Computed values

calcium iridium silver nitride (Ca2IrAgN) (space group P4/mmm, #123) by DFT-r2SCAN -> hull distance 5 meV per atom, cohesion energy 4.43 eV/atom, density of states at the Fermi level 0.37 per eV per atom, Sommerfeld constant without mass enhancement 4.35 mJ/(mol K²), volumetric mass density 6.81 g cm⁻³, E_form (SOC) -0.637 eV/atom
Sr3Ag2Ga7 intermetallic (space group R-3m, #166) by DFT-r2SCAN -> hull distance 104 meV per atom, cohesion energy 2.96 eV/atom, density of states at the Fermi level 0.36 per eV per atom, Sommerfeld constant without mass enhancement 10.2 mJ/(mol K²), volumetric mass density 6.25 g cm⁻³
MnRu3Si2 (space group P4/mmm) by DFT-r2SCAN -> hull distance 61 meV per atom, cohesion energy 5.79 eV/atom, density of states at the Fermi level 0.43 per eV per atom, Sommerfeld constant without mass enhancement 6.06 mJ/(mol K²), volumetric mass density 9.01 g cm⁻³
nickel indium arsenide (Ni7InAs2) (space group I4/mmm, #139) by DFT-r2SCAN -> hull distance 23 meV per atom, cohesion energy 4.24 eV/atom, density of states at the Fermi level 0.53 per eV per atom, Sommerfeld constant without mass enhancement 12.4 mJ/(mol K²), volumetric mass density 8.66 g cm⁻³
Ca3Cu5Ga6 intermetallic (space group Pmmn, #59) by DFT-r2SCAN -> hull distance 39 meV per atom, cohesion energy 3.40 eV/atom, density of states at the Fermi level 0.36 per eV per atom, Sommerfeld constant without mass enhancement 11.9 mJ/(mol K²), volumetric mass density 5.93 g cm⁻³
Sr2CdZn4Sn3 intermetallic (space group P-4m2, #115) by DFT-r2SCAN -> hull distance 13 meV per atom, cohesion energy 2.43 eV/atom, density of states at the Fermi level 0.28 per eV per atom, Sommerfeld constant without mass enhancement 6.7 mJ/(mol K²), volumetric mass density 6.34 g cm⁻³, E_form (SOC) -0.396 eV/atom
YTeS (space group Immm, #71) by r2SCAN+rVV10 -> hull distance 46 meV per atom, cohesion energy 5.09 eV/atom, density of states at the Fermi level 0.13 per eV per atom, Sommerfeld constant without mass enhancement 0.90 mJ/(mol K²), volumetric mass density 5.28 g cm⁻³, E_form (SOC) -1.779 eV/atom
Zr3Co2Ga4 intermetallic (space group C2/m, #12) by DFT-r2SCAN -> hull distance 35 meV per atom, cohesion energy 4.75 eV/atom, density of states at the Fermi level 0.44 per eV per atom, Sommerfeld constant without mass enhancement 9.36 mJ/(mol K²), volumetric mass density 7.38 g cm⁻³
NbNi4Zn3 intermetallic (space group R-3m, #166) by DFT-r2SCAN -> hull distance 47 meV per atom, cohesion energy 3.89 eV/atom, density of states at the Fermi level 0.61 per eV per atom, Sommerfeld constant without mass enhancement 11.52 mJ/(mol K²), volumetric mass density 8.83 g cm⁻³
cerium nickel germanide (CeNi2Ge2) (space group I4/mmm, #139) by DFT-r2SCAN -> hull distance 18 meV per atom, cohesion energy 4.89 eV/atom, density of states at the Fermi level 0.98 per eV per atom, Sommerfeld constant without mass enhancement 11.55 mJ/(mol K²), volumetric mass density 8.03 g cm⁻³ [expt.: Sommerfeld coefficient 350 mJ/(mol K²)]
Pt12InSn3 intermetallic (space group P4/mmm, #123) by DFT-r2SCAN -> hull distance 0.0 meV per atom, cohesion energy 5.43 eV/atom, density of states at the Fermi level 0.39 per eV per atom, Sommerfeld constant without mass enhancement 14.6 mJ/(mol K²), volumetric mass density 17.94 g cm⁻³, E_form (SOC) -0.375 eV/atom
Sc3Pt4Zn intermetallic (space group P4/mmm, #123) by DFT-r2SCAN -> hull distance 27 meV per atom, cohesion energy 5.69 eV/atom, density of states at the Fermi level 0.40 per eV per atom, Sommerfeld constant without mass enhancement 7.52 mJ/(mol K²), volumetric mass density 12.14 g cm⁻³, E_form (SOC) -1.131 eV/atom
La2Ag3Al4Sn intermetallic (space group P-4m2, #115) by DFT-r2SCAN -> hull distance 54 meV per atom, cohesion energy 3.84 eV/atom, density of states at the Fermi level 0.37 per eV per atom, Sommerfeld constant without mass enhancement 8.7 mJ/(mol K²), volumetric mass density 6.29 g cm⁻³, E_form (SOC) -0.431 eV/atom
DyNiGe2 (space group Immm) by DFT-r2SCAN -> hull distance 9 meV per atom, density of states at the Fermi level 0.36 per eV per atom, Sommerfeld constant without mass enhancement 3.40 mJ/(mol K²), volumetric mass density 8.76 g cm⁻³
cesium lithium niobium telluride (Cs2Li2NbTe4) (space group C222, #21) by r2SCAN+rVV10 -> hull distance 55 meV per atom, cohesion energy 3.40 eV/atom, density of states at the Fermi level 0.21 per eV per atom, Sommerfeld constant without mass enhancement 4.41 mJ/(mol K²), volumetric mass density 4.49 g cm⁻³, E_form (SOC) -0.999 eV/atom
Ni8SiAs2 (space group C2/m, #12) by DFT-r2SCAN -> hull distance 36 meV per atom, cohesion energy 4.59 eV/atom, density of states at the Fermi level 0.56 per eV per atom, Sommerfeld constant without mass enhancement 14.5 mJ/(mol K²), volumetric mass density 8.57 g cm⁻³